DFT results

Crystal & Space group & Case & Theory & Frequency below which heat is carried in 100 nm grains (50%) [cm-1] & Frequency below which heat is carried in 100 nm grains (90%) [cm-1] \\
\hline
MnS$_2$ & P-3m1 & temperature: 300 K & r2SCAN+rVV10 & 117 & 191 \\
ZnSrB$_2$O$_5$ & C2 & temperature: 600 K & r²SCAN & 56 & 207 \\
BiAlCo$_2$Nb$_2$ & I-42d & temperature: 300 K & r²SCAN & 80 & 173 \\
MgTe$_6$O$_{13}$ & R-3 & temperature: 300 K & r²SCAN & 36 & 185 \\
Y$_4$Te$_2$SeS$_4$ & C2/m & temperature: 600 K & r2SCAN+rVV10 & 60 & 255 \\
GaPSe$_2$S$_2$ & P1 & temperature: 300 K & r2SCAN+rVV10 & 50 & 101 \\
YLiF$_4$ & I4$_1$/a & temperature: 300 K & r²SCAN & 76 & 268 \\
AgYBaSe$_2$S & Cmcm & temperature: 300 K & r2SCAN+rVV10 & 51 & 130 \\